We ran r2SCAN on KMn2H5 (Cmmm, no. 65) and found that its unit-cell volume is 178.9 Å³ and its number of formula units Z is 2.